* SrAu<sub>2</sub>GeS<sub>2</sub>Se<sub>2</sub> [C2, monoclinic]: r2SCAN unit cell volume (Z = 2) 419.5 Å³
* Y<sub>2</sub>Mo<sub>3</sub>N<sub>6</sub> [Pbcn, orthorhombic]: r2SCAN unit cell volume (44 atoms) 517.4 Å³
* MgRu<sub>2</sub>Se<sub>5</sub> [Cmc2<sub>1</sub>, orthorhombic]: r2SCAN+rVV10 unit cell volume (160 atoms) 3021 Å³
* RbKTa<sub>2</sub>Te<sub>2</sub>O<sub>12</sub> [C222<sub>1</sub>, orthorhombic]: HSE06 unit cell volume 1081 Å³, number of formula units Z 4
* RbCoO<sub>2</sub> [R-3m, rhombohedral]: r2SCAN+rVV10 unit cell volume (hexagonal axes, Z = 3) 141.7 Å³, volume per atom 11.81 Å³
* FeCoRu<sub>2</sub>Ga<sub>4</sub> [I4mm, tetragonal]: PBEsol unit cell volume (32 atoms) 401.0 Å³, volume per atom 12.53 Å³
* Mn<sub>4</sub>GaSnC<sub>2</sub> [P-6m2, hexagonal]: r2SCAN unit cell volume (Z = 1) 99.44 Å³
* KTcO2F [P4/mmm]: r2SCAN+rVV10 unit cell volume 63.55 Å³, number of formula units Z 1
* tetragonal SrTiO3 [I4/mcm]: HSEsol unit cell volume (20 atoms) 230.6 Å³, volume per atom 11.53 Å³
* Cd4SnGe3As8 [C2]: MS-PBEl unit cell volume 848.1 Å³, number of formula units Z 2
* SrCaZnS<sub>3</sub> [Cmcm, orthorhombic]: SevenNet-0 (machine-learned potential) unit cell volume 567.8 Å³, number of atoms in the cell 24
* Ga<sub>5</sub>SbAs<sub>4</sub> [I-4, tetragonal]: HSE06 unit cell volume 481.0 Å³, number of atoms in the cell 20
* MgCdS<sub>2</sub> [Pna2<sub>1</sub>, orthorhombic]: r2SCAN unit cell volume 383.3 Å³, number of formula units Z 4
* Y<sub>2</sub>SeS<sub>2</sub> [C2/c, monoclinic]: r2SCAN+SOC unit cell volume 544.0 Å³, number of formula units Z 4, volume per atom 27.20 Å³
* parkerite-type Ni<sub>3</sub>Bi<sub>2</sub>S<sub>2</sub>: r2SCAN unit cell volume (28 atoms) 515.2 Å³
* In3AlAs4 [Pmm2]: PBE unit cell volume 223.6 Å³, number of formula units Z 1